First-principles data

Formula, Space group, Functional, Result
Al2 Zn1 Zr1, P4/mmm, DFT (r2SCAN), volume of the conventional unit cell (4 atoms) 66.80 Å³
ordered Hf0.5Zr0.5O2, C2/m, DFT-PBEsol, volume of the unit cell 337.4 Å³; number of atoms in the cell 24
Cu4 Li3 Ni1 O8, C2/m, r2SCAN+U, unit cell volume (Z = 2) 289.6 Å³
Cu3 Ga8 Ir1, Pm-3m, r2SCAN+SOC, unit cell volume 193.7 Å³; number of atoms in the cell 12
MnNpSe4, P2/m, r2SCAN+rVV10, volume of the unit cell 151.7 Å³; number of formula units Z 1; volume per atom 25.28 Å³
Mn2Si3O8, P-1, DFT (r2SCAN), unit-cell volume 337.0 Å³; number of formula units Z 2
C26H26Br2N2O3, P-1, r2SCAN+D3(BJ), unit-cell volume (118 atoms) 1220 Å³
Ge1 I1 O6 Rb1, P312, WC, cell volume (9 atoms) 146.5 Å³; volume per atom 16.28 Å³
CuAu-ordered AlGaN2, P-4m2, PET-MAD-S 1.6 (machine-learned potential), conventional cell volume (4 atoms) 43.62 Å³
Pb1 S2, I4/mcm, DFT (r2SCAN), conventional cell volume 285.8 Å³; number of atoms in the cell 12
Mg3Au2In, P4/mmm, DFT (r2SCAN), cell volume V 114.9 Å³; number of atoms in the cell 6
Br6 Ir1 Zn1, R-3, DFT-PBEsol, cell volume V (hexagonal axes) 581.0 Å³; number of formula units Z 3; volume per atom 24.21 Å³
LaCuO3, R-3c, DFT (r2SCAN), "unit-cell volume (hexagonal axes, Z = 6) 344.4 Å³"
Hg2MgS2Se, I-4m2, PET-MAD-S 1.6 (machine-learned potential), unit cell volume 312.6 Å³; number of formula units Z 2
As2 Hf2 K2 O1, I4/mmm, DFT (r2SCAN), volume of the conventional unit cell (Z = 2) 326.5 Å³
Ga3 In1 S4 Te2, P1, DFT-PBEsol, volume of the conventional unit cell 261.2 Å³; number of atoms in the cell 10
Ge3 Ru2, Pbcn, DFT (r2SCAN), unit cell volume (40 atoms) 607.2 Å³
Pd2 Sc1 Zn9, R-3m, DFT (r2SCAN), "unit-cell volume (hexagonal axes, Z = 3) 527.0 Å³; volume per atom 14.64 Å³"
Ni1 Sr3 Zn2, Pnma, DFT (r2SCAN), cell volume V 706.6 Å³; number of formula units Z 4
Mn1 O5 Ra2 Ti1, Ima2, r2SCAN+U, cell volume V (36 atoms) 565.9 Å³
Fe3 O4, P21/m, r2SCAN+U, cell volume V (14 atoms) 154.6 Å³
Hf1 O8 Si2 Ti1, I-4m2, SG4, volume of the unit cell 245.1 Å³; number of atoms in the cell 24
rock-salt InN, Fm-3m, DFT-PBE, cell volume 104.3 Å³; number of atoms in the cell 8
Be2 Pb1 S3, P-3m1, DFT (r2SCAN), volume of the conventional unit cell (6 atoms) 98.66 Å³